| compound | space group | system | theory | remark | defect formation enthalpy with the Fermi energy at midgap [eV] |
|---|---|---|---|---|---|
| tetragonal ordered GaSb0.75As0.25 | I-42m | point defect V_Ga, growth conditions most conducive to defect formation | r2SCAN+rVV10 with HSE06 band edges | further charges may be stable | 1.81 |
| orthorhombic arsenic(III) selenide | Pnma | point defect H_i, growth conditions most conducive to defect formation | r2SCAN+rVV10 with HSE06 band edges | The perfect crystal gains by a distortion that a defect or a carrier set off in another calculation, so it is probably unstable at 0 K, and these numbers are for the undistorted form | 1.02 |
| monoclinic Na3BP2 | P21/c | point defect Mg_Na, crystallographic site 4e at (0.26, 0.71, 0.18), synthesis conditions most favoring the defect | r2SCAN with HSE06 band edges | further charges may be stable | 0.99 |
| CsOH | Pnma | O vacancy, in the growth that favours it most | r2SCAN with HSE06 band edges | further charges may be stable | 0.02 |
| sulvanite (Cu3VS4) | - | point defect v_S, growth conditions most conducive to defect formation | r2SCAN with HSE06 band edges | further charges may be stable | 2.62 |
| monoclinic Cu2ZnIn2S5 | Cm | point defect Zn_Cu, Wyckoff 2a (0, 0, 0), at the chemical potential limit that most favors the defect | r2SCAN with HSE06 band edges | - | -0.04 |
| monoclinic zirconium fluoride | P21/c | point defect Al_Zr, growth conditions most conducive to defect formation | r2SCAN with HSE06 band edges | further charges may be stable | 1.46 |
| monoclinic Cu2HgSnSe3S | Cm | point defect V_Cu, growth conditions most conducive to defect formation | r2SCAN with HSE06 band edges | - | 0.53 |
| monoclinic Cu2CdGeTe2Se2 | C2 | point defect Li_Cd, growth conditions most conducive to defect formation | r2SCAN+rVV10 with HSE06 band edges | - | 0.26 |
| monoclinic TlSbP2Se6 | P21 | point defect N_Se, Wyckoff 2a (0.15, 0.41, 0.52), at the chemical potential limit that most favors the defect | r2SCAN+rVV10 with HSE06 band edges | further charges may be stable | 1.47 |
| orthorhombic Na2PdO2 | Immm | point defect C_O, growth conditions most conducive to defect formation | r2SCAN with HSE06 band edges | - | 6.30 |
| α-trisilicon tetranitride | - | point defect Y_Si, 6c site at fractional coordinates (0.08, 0.51, 0), growth optimized for forming this defect | r2SCAN with HSE06 band edges | - | 3.07 |
| MgZnO2 | P3m1 | Mg vacancy, in the growth that favours it most | r2SCAN with HSE06 band edges | - | 3.45 |
| Ba2MgB6O12 | R-3 | B vacancy, in the growth that favours it most | r2SCAN with HSE06 band edges | - | 2.92 |
| monoclinic Bi3InMo2O12 | C2/c | point defect V_In, growth conditions most conducive to defect formation | r2SCAN with HSE06 band edges | further charges may be stable | 2.67 |
| MgHgSn2As4 | I-4 | Mg vacancy, in the growth that favours it most | r2SCAN+rVV10 with HSE06 band edges | further charges may be stable | 1.74 |
| Pr2(HPO3)3·H2O | P21/c | S on O's site, site 4e at 0.19 0.67 0.64, in equilibrium with the phases into which the crystal would decompose | r2SCAN with HSE06 band edges | further charges may be stable | 0.62 |
| GaAlN2 | I-42d | Mg on Ga's site, in the growth that favours it most | r2SCAN with HSE06 band edges | further charges may be stable | 0.85 |
| trigonal ordered MgTe0.8Se0.2 | P3m1 | point defect V_Te, Wyckoff position 1b at (1/3, 2/3, 0.82), growth conditions that minimize the defect formation energy | r2SCAN+rVV10 with HSE06 band edges | further charges may be stable | 1.21 |
| fischesserite Ag3AuSe2 | - | point defect Br_Se, growth conditions most conducive to defect formation | r2SCAN with HSE06 band edges | - | 0.91 |
| monoclinic GeSeS | P21/c | point defect Se_i, growth conditions most conducive to defect formation | r2SCAN+rVV10 with HSE06 band edges | - | 0.85 |
| cubic KSrCoH6 | F-43m | point defect Sr_K, host decomposition products as atomic reservoirs | r2SCAN with HSE06 band edges | further charges may be stable | -1.73 |
| La2CuGaSe5 | Cmc21 | F on Se's site, site 4a at 0 0.31 0.34, in the growth that favours it most | r2SCAN+rVV10 with HSE06 band edges | - | 1.22 |
| hexagonal Rb2Se2 | P-62m | point defect Br_Se, 4h site at (1/3, 2/3, 0.2), under growth conditions most favorable to the defect | r2SCAN+rVV10 with HSE06 band edges | further charges may be stable | 0.51 |
| tetragonal CaB2C2 | I4/mcm | point defect Si_B, growth conditions most conducive to defect formation | r2SCAN with HSE06 band edges | - | 1.26 |
| tetragonal AgMgInF6 | P42nm | point defect Al_Mg, growth conditions most conducive to defect formation | r2SCAN with HSE06 band edges | further charges may be stable | 1.47 |
| kesterite Ag2ZnSnTe4 | - | point defect Zn_Ag, Wyckoff 2a (0, 0, 0), at the chemical potential limit that most favors the defect | r2SCAN+rVV10 with HSE06 band edges | - | 0.48 |
| orthorhombic dicalcium silicide | Pnma | point defect La_Ca, 4c site at fractional coordinates (0.02, 0.25, 0.18), growth optimized for forming this defect | r2SCAN with HSE06 band edges | further charges may be stable | 0.12 |
| monoclinic La2ScAlO6 | P21/c | point defect V_Sc, growth conditions most conducive to defect formation | r2SCAN with HSE06 band edges | further charges may be stable | -0.43 |
| monoclinic calcium dioxide | C2/c | point defect V_O, host decomposition products as atomic reservoirs | r2SCAN with HSE06 band edges | - | 0.35 |
| tetragonal calcium selenogallate | I422 | point defect Se_i, growth conditions most conducive to defect formation | r2SCAN+rVV10 with HSE06 band edges | - | 1.09 |
| tetragonal SrAu2S2 | I41/amd | point defect V_S, growth conditions most conducive to defect formation | r2SCAN+rVV10 with HSE06 band edges | - | 1.80 |